DFT (r2SCAN) run on orthorhombic Rh₆CrMg₅ (Immm) finished: elastic constant (C44) = 85.2 GPa, elastic constant (C55) = 57.0 GPa, elastic constant (C66) = 85.9 GPa
DFT (r2SCAN) run on tetragonal Ir₄NbCa₂Ge₃ (P-4m2) finished: elastic constant (C11) = 187 GPa, elastic constant (C12) = 130 GPa, elastic constant (C13) = 113 GPa, elastic constant (C33) = 237 GPa, elastic constant (C44) = 53.6 GPa, elastic constant (C66) = 80.6 GPa
DFT (r2SCAN) run on monoclinic GaRhY₂ (P2₁/m) finished: resistivity times mean free path along worst axis = 24.8 ×10⁻¹⁶ Ω m²
DFT (r2SCAN) run on cubic WTeS (F-43m) finished: reflectance (450 nm) = 31 %, reflectance (550 nm) = 31 %, reflectance (633 nm) = 26 %, reflectance (650 nm) = 24 %
DFT (r2SCAN) run on hexagonal InSc₄N₃ (P6₃/mmc) finished: mean on site force constant (Sc) = 211 N/m, mean on site force constant (In) = 77 N/m, mean on site force constant (N) = 187 N/m
DFT (r2SCAN) run on tetragonal Rh₉FeSc₂ (P4/mmm) (remark: metallic, and in good metals electrons carry most of the heat) finished: bulk over shear modulus = 2.14, longitudinal sound speed = 5.82 km/s, transverse sound speed = 3.12 km/s, mean sound speed = 3.49 km/s, Debye temperature = 427 K, minimum lattice thermal conductivity = 1.1 W/(m K)
DFT (LDA) run on MgZn2In2O6 (R3m) finished: calculated smallest direct gap = 0.673 eV
DFT (r2SCAN) run on trigonal Hg₂NaCs₃F₉ (P-3m1) finished: Curie temperature = 116 K, mean field temperature = 299 K, Curie Weiss temperature = 270 K, magnon bandwidth = 1260 meV
DFT (r2SCAN) run on rhombohedral Ca₂NF (R-3m) finished: magnetic moment = 0.00 μB/atom
r²SCAN+rVV10 run on HfO₂(110) (Fm-3m)/Mo(110) (Im-3m) (remark: it rests on a soft mode; an idealized interface; this method failed its lab check) finished: inverse interface capacitance with relaxed ions = -1.3 m²/F, added equivalent oxide thickness with relaxed ions = -0.5 Å
PET-OMat-S (machine-learned potential) run on orthorhombic Rh₃AsP (I2₁2₁2₁), +0.8% biaxial strain in the (100) plane finished: lowest optical phonon at the zone centre (negative if imaginary) = -53.06 cm⁻¹
DFT (PBEsol) run on rhombohedral CuGePSe (R3m), -0.75% biaxial strain in the (10-10) plane finished: calculated band gap = 0.00 eV